We ran r2SCAN meta-GGA on Na2Ca2NCl3 (space group No. 164) and found that its density is 2.54 g cm⁻³, its ΔE vs. competing phases is 25 meV/atom and its E_coh is 3.81 eV per atom. When elpasolite Rb2KLuF6 (space group No. 225) is calculated with r2SCAN meta-GGA, the density is 4.20 g cm⁻³, the ΔE vs. competing phases is 25 meV/atom and the E_coh is 4.73 eV per atom. We ran r2SCAN meta-GGA on HfIr3B (space group Pm-3m) and found that its density is 17.97 g cm⁻³, its ΔE vs. competing phases is 209 meV/atom, its E_coh is 7.42 eV per atom and its total DOS at the Fermi energy is 0.07 per eV per atom. When ZrTaB4 (space group No. 191) is calculated with r2SCAN meta-GGA, the density is 9.05 g cm⁻³, the E_coh is 7.29 eV per atom and the total DOS at the Fermi energy is 0.21 per eV per atom. When RaSrSb (space group No. 62) is calculated with r2SCAN+rVV10, the density is 5.79 g cm⁻³, the ΔE vs. competing phases is 68 meV/atom, the E_coh is 3.12 eV per atom and the total DOS at the Fermi energy is 0.17 per eV per atom. When BaAl2O(BO3)2 (space group Cm) is calculated with r2SCAN meta-GGA, the density is 3.05 g cm⁻³, the ΔE vs. competing phases is 32 meV/atom and the E_coh is 6.50 eV per atom. When MgNiZnSn (space group No. 216) is calculated with r2SCAN meta-GGA, the density is 6.89 g cm⁻³, the ΔE vs. competing phases is 259 meV/atom, the E_coh is 2.76 eV per atom and the total DOS at the Fermi energy is 0.32 per eV per atom. We ran r2SCAN meta-GGA on ScRh3B (space group No. 194) (NSP calculation) and found that its density is 8.57 g cm⁻³, its E_coh is 5.95 eV per atom and its total DOS at the Fermi energy is 0.505 per eV per atom.